| formula | space group | system | functional | Seebeck coefficient at 300 K (doping 1e+18 per cm³) [μV/K] | Seebeck coefficient at 300 K (doping 1e+19 per cm³) [μV/K] | Seebeck coefficient at 300 K (doping 1e+20 per cm³) [μV/K] |
|---|---|---|---|---|---|---|
| AuGaO2 | R-3m | electrons | HSE06 + SOC | -389 | -200 | -62 |